C4H14Cl4CuN2 in P21/c / r2SCAN+rVV10 / mean Bader charge on nitrogen atoms: -1.13 e / mean Bader charge on hydrogen atoms: 0.23 e / mean Bader charge on copper atoms: 0.99 e / mean Bader charge on carbon atoms: 0.15 e / mean Bader charge on chlorine atoms: -0.65 e
AsTeSe2 in P1 / r2SCAN and r2SCAN+rVV10 (remark: signs depend on the cell's orientation) / linear electrooptic coefficient r11 (ionic term): -2.46 pm/V / linear electrooptic coefficient r12 (ionic term): -3.80 pm/V / linear electrooptic coefficient r62 (ionic term): -0.40 pm/V / linear electrooptic coefficient r53 (ionic term): -3.31 pm/V / linear electrooptic coefficient r21 (ionic term): -0.12 pm/V / linear electrooptic coefficient r52 (ionic term): -1.60 pm/V
C4H6O7Sr in P21 / r2SCAN+rVV10 / electron effective mass at 4° from the c axis: 6.0 mₑ / electron effective mass m_e* along the b direction: 7.9 mₑ / electron eff. mass (4° off the (100) normal): 12 mₑ
TaNbInC in P-3m1 / r2SCAN / CIELAB lightness L*: 74 / a*: 0.00 / color parameter b*: -3 / CIELAB chroma C*: 3
matlockite-type CaHBr, at a temperature of 600 K / r2SCAN+rVV10 / frequency ω at which the normalized cumulative κ_L of 100 nm grains reaches 50%: 73 cm-1 / frequency ω at which the normalized cumulative κ_L of 100 nm grains reaches 90%: 187 cm-1
Nd2O2(CN2) in P-3m1 / HSE06 (remark: 4f levels left out) / calculated minimum direct band gap: 4.97 eV
Ni3Cu2Al in C2/m / EAM (force field) (remark: doubtful) / wavenumber of the lowest-lying optical phonon at the Brillouin zone centre (negative if imaginary): 87.62 cm-1
Sc2InSe (0001) in P63/mmc, terminated by In over Sc / r2SCAN / work function Φ: 4.05 eV
ZrMo2O8 in C2/m, Mo self-interstitial, at the allowed chemical potentials that minimize its formation energy / r2SCAN+rVV10 with HSE06 band edges (remark: further charges may be stable) / defect formation energy ΔH_D,q (q = 0, E_F = E_V): 5.24 eV
Fe2Co3 in I4/mmm / OFR2 / maximum local magnetic moment: 2.81 Bohr magnetons / saturation magnetic polarisation J_s: 2.26 T / modulus of the electron spin polarization P(E_F): 39 % / energy of the lowest non-ferromagnetic order relative to the ferromagnetic state: 92 meV per magnetic atom
Mn3AlAs3 in I-4m2 / r2SCAN+rVV10 / formation energy: -0.36 eV atom⁻¹
HfMoAl in Amm2 / r2SCAN / Re(ε) at 633 nm: -2.2 / imaginary part of the dielectric constant at a wavelength of 633 nm: 28